Calculations on B11 TiAu (P4/nmm) (+2% biaxial strain in the (001) plane, other dimensions held) with DFT (PBEsol) yield an average DOS within approximately ±0.2 eV of the Fermi level of 0.548 states/eV per atom, an average band velocity magnitude at EF of 3.816 10⁵ m/s, an E_strain of 13.34 meV atom⁻¹ and a mean in-plane normal stress in the tension-positive convention of 6.247 GPa. Calculations on the (001) surface plane of SnGe2 (Cmcm) (13.7 Å film, hydrogen-capped) with DFT (PBEsol) yield an average DOS within approximately ±0.2 eV of the Fermi level of 0.075 states/eV per atom. Calculations on Mn2GaGe (Fm-3m) with revTPSS yield an average DOS within approximately ±0.2 eV of the Fermi level of 0.841 states/eV per atom, an average band velocity magnitude at EF of 3.215 10⁵ m/s, a spin polarization near the Fermi level of -71.41 % and a largest atomic spin magnetic moment of 1.371 Bohr magnetons. With HISS, we obtain for TaRuRhGa (F-43m) (on the lattice of ZrRuRhGa) an average DOS within approximately ±0.2 eV of the Fermi level of 0.781 states/eV per atom and an average band velocity magnitude at EF of 2.854 10⁵ m/s. Calculations on TiIn2AlO6 (R3) with DFT-LDA yield an average DOS within approximately ±0.2 eV of the Fermi level of 0.507 states/eV per atom, a spin polarization near the Fermi level of 88.22 % and a largest atomic spin magnetic moment of 0.567 Bohr magnetons. Calculations on HfCu6Sb (P4/mmm) (on the lattice of HfNi6Sb) with DFT-LDA yield an average DOS within approximately ±0.2 eV of the Fermi level of 0.405 states/eV per atom. With optB88-vdW, we obtain for MoB4 (Immm) an average DOS within approximately ±0.2 eV of the Fermi level of 0.087 states/eV per atom. With vdW-DF-cx, we obtain for LaPdZn2Si (Imm2) an average DOS within approximately ±0.2 eV of the Fermi level of 0.520 states/eV per atom. Calculations on La2TiZnTa2O2 (P-4m2) with vdW-DF-cx yield an average DOS within approximately ±0.2 eV of the Fermi level of 1.402 states/eV per atom. With v2-sregTM, we obtain for HfGe (Pnma) an average DOS within approximately ±0.2 eV of the Fermi level of 0.212 states/eV per atom. With DFT (PBEsol), we obtain for ScRh3 (P63/mmc) an average DOS within approximately ±0.2 eV of the Fermi level of 0.786 states/eV per atom, a polycrystalline shear modulus in the Voigt-Reuss-Hill approximation of 94.25 GPa, a modulus of elasticity (Hill average) of 245.7 GPa, an elastic stiffness constant C11 of 346.1 GPa, an elastic stiffness constant C12 of 146.5 GPa and an elastic stiffness constant C13 of 125.1 GPa. Calculations on AlZn3 (Pm-3m) (on the lattice of AlPd3) with DFT (PBEsol) yield an average DOS within approximately ±0.2 eV of the Fermi level of 0.291 states/eV per atom and an average band velocity magnitude at EF of 13.51 10⁵ m/s.